DFT results

DFT-r2SCAN predicts that ScNbFeAl3 [P63mc] has a total spin moment per formula unit of 0.00 μB.

DFT-r2SCAN predicts that NaNbTe2 [R-3m] has a total spin moment per formula unit of 0.00 μB.